phonons alone in r²SCAN, at 300 K gives LiRh2Ge (Fm-3m) a mean free path of electrons at 300 K in r2SCAN of 31.8 nm.
r2SCAN meta-GGA predicts that tetragonal tungsten bronze K3W5O15 has a density of 7.22 g/cm³, an energy above competing phases of -8 meV/atom, a cohesive energy of 6.07 eV/atom and a states at Fermi level of 0.25 per eV per atom.
GGA-PBE predicts that Mo2SbP (P-6m2) (on the lattice of Mo2AsP) has a density of states within about 0.2 eV of the Fermi level of 0.515 states/eV per atom and a mean Fermi velocity of 5.140 10⁵ m/s.
GGA-PBE gives Ca3Ga2N4 (C2/c) a formation energy of -0.7 eV per atom.
rev-vdW-DF2 gives a sheet of SiMoN2H4 (Amm2) (2 layers) a cleavage energy of 0.2 J/m².
r²SCAN, from the Fermi surface gives Sr3Cu4P4F2 (I4/mmm) a mean plasma frequency of 2.74 eV.
GGA-PBEsol gives InScAl2N4 (R-3m) a static dielectric constant of 29.
r²SCAN+U gives Mn2FeO5(OH) (P21) a volume of 9 Å³ per atom.
revTPSS gives InAl2P2As (I-4m2) a hole mass (harmonic mean over directions) of 0.260 m_e.
r²SCAN+rVV10 gives BiNi3O6 (C2/m) a density of 6.84 g/cm³ and a cohesive energy of 4.53 eV/atom.
r2SCAN meta-GGA gives BaErCuS3 (Cmcm) a density of 5.66 g/cm³ and an energy above competing phases of -73 meV/atom.
GGA-PBEsol predicts that Ir2GeSi (P2_1/m) has a density of 13.66 g/cm³ and a states at Fermi level of 0.53 per eV per atom.
r²SCAN+rVV10 predicts that K2PtO2 (Immm) has a density of 6.02 g/cm³, an energy above competing phases of 16 meV/atom and a cohesive energy of 3.96 eV/atom.
r²SCAN+D4 gives AcOI (actinium oxyiodide) (P4/nmm) (remark: without LO-TO splitting) a highest zone-center phonon frequency of 436 cm⁻¹.
GGA-PBE predicts that GdPt7 (Fm-3m) has a density of 18.94 g/cm³, an energy above competing phases of 77 meV/atom, a cohesive energy of 5.75 eV/atom and a states at Fermi level of 1.21 per eV per atom.
r2SCAN meta-GGA predicts that LiNiPd2 (Fm-3m) has a density of 8.85 g/cm³, a cohesive energy of 3.79 eV/atom and a states at Fermi level of 0.571 per eV per atom.
r²SCAN+rVV10 with independent particles and r²SCAN+rVV10's gap, at long wavelengths predicts that Ca2SbI (R-3m) (gap: own, wavelength: 589, thickness: 500) has a long-wave refractive index by independent particles of 2.59 and a long-wave birefringence by independent particles of 0.060.
PET-OMAD-S (machine-learned potential) gives CrB-type calcium monosilicide (biaxial ε∥ = -0.8%, (001) plane) a lowest optical phonon at the zone centre (negative if imaginary) of 164.1 cm⁻¹.
GGA-PBEsol gives Na4ClF3 (Pm-3m) (remark: doubtful: the cell and its end members may not have kept one structure) an energy of mixing from NaCl and NaF in the Fm-3m structure of 119.4 meV/atom.
PET-OMAD-S (machine-learned potential) predicts that CdAs2O6 (cadmium metaarsenate) (P-31m) has a mean lattice thermal conductivity at 300 K of 9.649 W/(m K), a lattice thermal conductivity across the c axis at 300 K of 11.75 W/(m K), a lattice thermal conductivity along the c axis at 300 K of 5.445 W/(m K) and a mean lattice thermal conductivity at 300 K with a single isotope of each element of 9.769 W/(m K).
r2SCAN meta-GGA predicts that SrAl2SiN4 (Pc) has a density of 3.84 g/cm³, an energy above competing phases of 272 meV/atom and a cohesive energy of 5.34 eV/atom.
r2SCAN meta-GGA gives Li2YCu2Si2 (P6_3mc) a formation energy of -0.5 eV per atom.
HSE06 hybrid DFT predicts that Ga6PAs5 (P3m1) has a calculated widest gap near the Fermi level of 1.580 eV and a calculated gap between filled and empty levels of 1.580 eV.
r2SCAN meta-GGA gives Ni6Fe3Si3O16 (C2) a density of 5.31 g/cm³, an energy above competing phases of 29 meV/atom and a cohesive energy of 5.49 eV/atom.